DFT results

AgMnZr₂ (P4/mmm, tetragonal); DFT-r2SCAN; volume of the conventional unit cell: 77.48 Å³; number of formula units Z: 1
eitelite C₂MgNa₂O₆; optB88-vdW; volume of the conventional unit cell (hexagonal axes): 348.9 Å³; number of atoms in the cell: 33
CoGe₄Pd₂ (C2/m, monoclinic); MACE-MPA-0 (machine-learned potential); volume of the conventional unit cell: 227.3 Å³; number of atoms in the cell: 14
AgAu₂Ni (F-43m, cubic); DFT-PBE; volume of the conventional unit cell (16 atoms): 260.1 Å³; volume per atom: 16.26 Å³